First-principles data

[r2SCAN+U] perovskite thulium cobaltite (TmCoO3): Cv (T = 50 K) = 12.0 J/(mol K), Cv (T = 100 K) = 32.5 J/(mol K), Cv (T = 200 K) = 70.0 J/(mol K), Cv (T = 298 K) = 92.0 J/(mol K), Cv (T = 600 K) = 114.5 J/(mol K), Cv (T = 1000 K) = 121.0 J/(mol K)
[r²SCAN] Mg4HfAg5 in P4/mmm: energy above the convex hull = 43 meV per atom, energy of cohesion = 2.90 eV per atom, density of states at the Fermi energy = 0.37 per eV per atom, bare Sommerfeld coefficient = 8.6 mJ/(mol K²), crystallographic density Dx = 7.40 g/cm^3, formation energy E_f calculated with spin–orbit coupling (SOC) = -0.148 eV per atom
[r²SCAN] Ba2Sr3Al5Sn in P-6m2: energy above the convex hull = 0.0 meV per atom, energy of cohesion = 3.23 eV per atom, density of states at the Fermi energy = 0.24 per eV per atom, bare Sommerfeld coefficient = 6.3 mJ/(mol K²), crystallographic density Dx = 3.95 g/cm^3, formation energy E_f calculated with spin–orbit coupling (SOC) = -0.440 eV per atom
[r2SCAN+DMFT at 600 K with a fixed double counting] V2IrC in P6_3/mmc: proportion of states on the magnetic ions at the poorer edge of the DMFT band gap, defined as 0 if the gap is absent or set by a broad band = 0.00 %, electronic heat capacity coefficient by DMFT = 6.68 mJ/(mol K²)